DFT results

| crystal | symmetry | system | method | remark | result | experiment |
|---|---|---|---|---|---|---|
| Pd3Zn23 | No. 6 | - | r2SCAN | - | shear modulus 47 GPa; Young's modulus 124 GPa | - |
| CaFe2BiO6 | No. 146 | Mn replacing Fe (Mn(Fe)) (site 2 of 2), 25% Mn | PBEsol | - | density of states within about 0.4 eV of the Fermi level 0.370 states/eV per atom; spin polarisation near the Fermi level -34.06 %; net spin moment of the cell 13.66 μB; largest spin moment on one atom 3.095 μB | - |
| CaY2Te3 | No. 71 | - | r2SCAN+rVV10 | - | absorption of a small sphere in water (400 to 700 nm) 11 μm²/μm³; absorption of a small sphere in water (700 to 1350 nm) 28 μm²/μm³ | - |
| CdSiAsP | No. 9 | - | r2SCAN | - | elastic constant (C46) -0.4 GPa | - |
| In2Te2S | No. 12 | - | HSE06 | - | computed layer band gap 2.10 eV | - |
| AgZnAsO4 | No. 82 | - | PBEsol | - | formation energy -1.08 eV/atom | - |
| gadolinium gallium garnet (Gd3Ga5O12) | - | - | B3LYP | - | elastic constant C33 268 GPa; elastic constant C44 89.1 GPa; elastic constant C66 89.1 GPa | C44 90.42 GPa (garnet, single crystal) |
| olivine-type Li2ZnI4 | - | - | HSE06 | - | computed least direct gap 4.36 eV; computed band gap with spin-orbit coupling 3.93 eV; computed least direct gap with spin-orbit coupling 3.99 eV | - |
| VCr | Fd-3m | - | r2SCAN | - | formation energy 0.08 eV/atom | - |
| Fm-3m Co(110) on I-43d Th3P4(110) | - | - | r2SCAN+rVV10 with HSE06 band edges | this method failed a lab check: a barrier's change between two metals on one substrate | electron barrier -0.18 eV; hole barrier 0.73 eV | - |
| MoRh5In4 | P4/mmm | - | r2SCAN | - | colour CIELAB (L*) 78; colour CIELAB (a*) 0.00; colour CIELAB (b*) 6; colour CIELAB (C*) 6 | - |
| Ba3Pt2ZrO9 | No. 194 | CB electrons | HSE06 with spin–orbit coupling | - | Seebeck coefficient at 900 K (doping 1e+18 per cm³) -830 μV/K; Seebeck coefficient at 900 K (doping 1e+19 per cm³) -632 μV/K; Seebeck coefficient at 900 K (doping 1e+20 per cm³) -434 μV/K; Seebeck coefficient at 900 K (doping 1e+21 per cm³) -241 μV/K | - |
| HfNiRhCu | No. 47 | - | r2SCAN | - | quadrupole coupling size (Cu) 15.6 MHz; highest NQR line (Cu) 8.76 MHz | - |
| Zr2NbTiSi4 | No. 6 | - | PBEsol | - | bulk modulus 162 GPa | - |
| V2Ir3Al | P4/mmm | - | PBEsol | - | volume 13.4 Å³/atom | - |
| Ba3NiRu2O9 | P63/mmc | - | r2SCAN+U | - | magnetic moment 0.00 μB/atom | - |
| ScGa(BO3)2 | No. 148 | - | r2SCAN | - | elastic constant (C11) 401 GPa; elastic constant (C12) 147 GPa; elastic constant (C13) 114 GPa; elastic constant (C33) 252 GPa; elastic constant (C44) 88.6 GPa; elastic constant (C14) 24.2 GPa | - |
| CaMgZn | No. 107 | - | r2SCAN | - | resistivity at 300 K 15.0 μΩ cm | - |
| TiCu4ZnAl2 | P4/mmm | - | r2SCAN | - | field gradient Vzz (Ti) -0.22 ×10²¹ V/m²; field gradient's asymmetry (Ti) 0.00; quadrupole coupling size (Ti) 1.32 MHz; highest NQR line (Ti) 0.283 MHz; field gradient Vzz (Cu) -1.24 ×10²¹ V/m²; field gradient's asymmetry (Cu) 0.02 | - |
| Ba3MnTa4O15 | No. 127 | - | r2SCAN+U | - | electron density of states mass 3.2 m_e; effective density of conduction states at 300 K 1.4e+20 per cm³; distance to the next conduction band of its spin 0.00 eV; hole mass 11 m_e; hole density of states mass 12 m_e; effective density of valence states at 300 K 1e+21 per cm³ | - |
| KAgPuTeSe2 | No. 11 | - | r2SCAN+rVV10 | - | states at Fermi level with spin-orbit coupling 0.51 per eV per atom | - |
| Li8N2Te | No. 109 | - | HSE06 | - | electronic permittivity 5.40; refractive index 2.32; birefringence 0.003; reflectance below the gap 0.159; electronic polarisability 18.6 Å³ per formula unit | - |
| TlCrVCl6 | No. 163 | - | r2SCAN+U+rVV10 | - | magnetic moment 0.67 μB/atom | - |
| beta-Zn2P2O7 | No. 12 | - | r2SCAN | - | mean Bader charge (Zn) 1.47 e; mean Bader charge (P) 3.90 e; mean Bader charge (O) -1.53 e | - |
| Fe5Al3 | No. 65 | -0.75% uniaxial strain along [001] | WC | - | density of states within about 0.2 eV of the Fermi level 0.925 states/eV per atom; spin polarisation near the Fermi level -35.88 %; largest spin moment on one atom 1.972 μB | - |
| Fm-3m TmN(100) on P42/mnm SnO2(100) | - | - | r2SCAN+rVV10 with HSE06 band edges | 4f levels left out | valence offset (film less substrate) 3.16 eV; conduction offset (film less substrate) 1.24 eV | - |
| RbSbCl2F2 | No. 13 | - | r2SCAN+rVV10 | - | distance to the next valence band 0.10 eV | - |
| cubic GeTe | Fm-3m | (210) surface | r2SCAN+rVV10 | perhaps lowered by a distortion | surface energy 0.41 J/m2 | - |
| KBOF2 | No. 14 | O-on-F antisite defect (O(F)), site 4e at 0.42 0.17 0.68 | r2SCAN with HSE06 band edges | further charges may be stable | zero phonon line (electron capture at charge 0) 4.88 eV; relaxation energy (electron capture at charge 0) 1.74 eV; mean phonon energy (electron capture at charge 0) 92 meV; lower bound on the Huang Rhys factor (electron capture at charge 0) 18.9; classical barrier to nonradiative capture (electron capture at charge 0) 1.41 eV; emission peak if radiative (electron capture at charge 0) 3.13 eV | - |
| Pt2AgAu4 | No. 1 | - | r2SCAN | - | formation energy 0.00 eV/atom | - |
| InGaSe3 | Cc | - | r2SCAN+rVV10 shifted to the HSE06 gap | - | computed onset above band gap 0.17 eV; onset of direct absorption at 10 per μm 2.75 eV; direct absorption at 589 nm 2.0 per μm; efficiency of an ideal solar cell 0.5 μm thick by direct absorption 22.9 % | - |
| YScAu4 | No. 123 | - | PBEsol with spin–orbit coupling | - | highest phonon energy 30 meV | - |